Calculated properties

Formula, Symmetry, Method, Unit cell volume [Å³], Number of formula units Z
Br6NaRbTa, "P-31c, no. 163", r2SCAN+rVV10, 636.8, 2